Calculated properties

With r²SCAN, we obtain for Ti<sub>3</sub>MoMn<sub>2</sub> (space group No. 123) a conventional cell volume (6 atoms) of 92.58 Å³ and a volume per atom of 15.43 Å³.
With GGA-PBEsol, we obtain for Ag2ZnGeS2Te2 (space group Fmm2) a conventional cell volume (32 atoms) of 800.7 Å³ and a volume per atom of 25.02 Å³.
With GGA-PBEsol, we obtain for marcasite-type ruthenium diphosphide (space group No. 58) a conventional cell volume of 85.69 Å³ and a number of atoms in the cell of 6.
With r2SCAN+rVV10, we obtain for Hg<sub>3</sub>Te<sub>2</sub>I<sub>2</sub> (space group No. 5) a conventional cell volume (Z = 4) of 994.8 Å³.
With r²SCAN, we obtain for RbYbPt8 (space group P6/mmm) a conventional cell volume (Z = 1) of 225.0 Å³.
Calculations on brucite (magnesium hydroxide) with r2SCAN+D4 yield a conventional cell volume of 39.45 Å³ and a number of formula units Z of 1.
With GGA-PBEsol, we obtain for stannite-type CZTSe a conventional cell volume of 374.4 Å³ and a number of formula units Z of 2.
Calculations on ScRuGa (space group No. 63) with HSE06 yield a conventional cell volume of 200.2 Å³ and a number of formula units Z of 4.
Calculations on CaAgNiP2 (space group I-4m2) with BLYP yield a conventional cell volume (Z = 2) of 177.9 Å³ and a volume per atom of 17.79 Å³.
With r²SCAN, we obtain for ZnGa2GeN4 (space group Pc) a conventional cell volume (Z = 10) of 908.0 Å³ and a volume per atom of 11.35 Å³.
With rev-vdW-DF2, we obtain for WMoSe<sub>4</sub> (space group No. 51) a conventional cell volume (12 atoms) of 252.8 Å³.
With r2SCAN+rVV10, we obtain for Al<sub>4</sub>As<sub>2</sub>Se<sub>3</sub> (space group No. 1) a conventional cell volume (Z = 2) of 431.3 Å³.
With GGA-PBE, we obtain for Mn<sub>4</sub>O<sub>5</sub> (space group No. 63) (remark: not the ground state) a conventional cell volume (Z = 4) of 374.3 Å³.
Calculations on AgAu<sub>4</sub>Pd (space group No. 187) with PET-OMat-S (machine-learned potential) yield a conventional cell volume of 106.5 Å³ and a number of formula units Z of 1.
Calculations on Au2In2SnSb (space group R3m) with SG4 yield a conventional cell volume (hexagonal axes, 18 atoms) of 433.8 Å³ and a volume per atom of 24.10 Å³.
Calculations on oxygen (space group No. 136) with HSE06+D3(BJ) yield a conventional cell volume (4 atoms) of 84.44 Å³ and a volume per atom of 21.11 Å³.
With r²SCAN, we obtain for Ti<sub>2</sub>CS (space group No. 160) a conventional cell volume (hexagonal axes) of 149.5 Å³, a number of atoms in the cell of 12 and a volume per atom of 12.45 Å³.
With r²SCAN, we obtain for K<sub>3</sub>Bi<sub>2</sub>O<sub>2</sub>F<sub>5</sub> (space group No. 36) a conventional cell volume of 919.2 Å³ and a number of atoms in the cell of 48.
Calculations on VSeTe (space group No. 156) with PBE+D3(BJ) yield a conventional cell volume of 256.5 Å³ and a number of atoms in the cell of 12.
With LDA, we obtain for 2H-molybdenum ditelluride (space group No. 194) a conventional cell volume (6 atoms) of 142.5 Å³ and a volume per atom of 23.74 Å³.
Calculations on BiSc<sub>2</sub>N<sub>3</sub> (space group No. 71) with GGA-PBE yield a conventional cell volume of 161.0 Å³, a number of atoms in the cell of 12 and a volume per atom of 13.42 Å³.
Calculations on La<sub>6</sub>CoSn<sub>2</sub>S<sub>14</sub> (space group No. 143) with r²SCAN yield a conventional cell volume (Z = 1) of 559.1 Å³.
Calculations on Ca<sub>2</sub>AuAs (space group No. 225) with optB88-vdW yield a conventional cell volume (Z = 4) of 375.7 Å³.
With GGA-PBEsol, we obtain for Mg2CdCaS4 (space group Cm) a conventional cell volume (16 atoms) of 398.7 Å³ and a volume per atom of 24.92 Å³.